Task: estimate the DFT (PBEsol) result for O₈SiZr₃ [Immm].
Answer: mean electron mass 1.14 electron masses

Q: What does DFT-LDA give for a (001)-oriented film of MoGe₂ (molybdenum digermanide) (ca. 12 Å thick)?
A: The work function is 4.67 eV.

Q: What does r2SCAN meta-GGA give for a neutral O-site vacancy in Sb₂O₅ (diantimony pentoxide) [C2/c] (O-rich growth conditions)?
A: The defect formation energy is 2.54 eV.

Task: estimate the r2SCAN+rVV10 result for BeCs₂Mn₂Te₄ [P4₂/nnm].
Answer: largest altermagnetic splitting 0.66 eV, mean altermagnetic splitting 0.078 eV and lead of the best altermagnetic order over the best other 0.7 meV per magnetic atom

Q: What does r2SCAN meta-GGA give for BBeNO [R3m]?
A: The density is 3.26 g/cm³, the energy above competing phases is 150 meV/atom and the cohesive energy is 6.43 eV/atom.

Task: estimate the r2SCAN meta-GGA result for GaGe₂Li₄Ni₃ [R3m].
Answer: energy of formation -0.33 eV per atom

Q: What does r2SCAN meta-GGA give for the (100) surface of cubic AuBiCa (same orientation, cut at a different position)?
A: The surface energy is 0.80 J/m².

Task: estimate the HSE06 hybrid DFT result for SnGeF6 [R-3].
Answer: computed band gap 5.45 eV

Q: What does r2SCAN+U give for Cr₅O₁₂ [R3̄]?
A: The net moment is 0.00 μB per atom.

Q: What does optB88-vdW give for a two-dimensional crystal of MoTe₄W [Pm] (2L) (remark: doubtful: it includes the strain energy of another functional's geometry)?
A: The cleavage energy is 0.28 J/m².

Task: estimate the r2SCAN meta-GGA result for Na2PdTe2 [C2/m].
Answer: energy of formation -0.81 eV per atom

Q: What does r2SCAN meta-GGA give for Sc2GeB2 [Cmmm]?
A: The density is 4.65 g/cm³, the energy above competing phases is 197 meV/atom, the cohesive energy is 5.57 eV/atom and the states at Fermi level is 0.44 per eV per atom.